r2SCAN+rVV10 shifted to the HSE06 gap run on Cs6SF4 [Cmcm] finished: refractive index n_a at 589 nm = 1.75, refractive index n along [010] at λ = 589 nm = 1.77, n (E ∥ c, λ = 589 nm) = 1.73
HSE06 run on InAl7N8 [Cm], Ni on In's site finished: donor level (1+/0) above E_v = 0.16 eV, donor level (1+/0) below E_c = 4.39 eV, acceptor level (0/1-) above E_v = 2.27 eV, acceptor level (0/1-) below E_c = 2.28 eV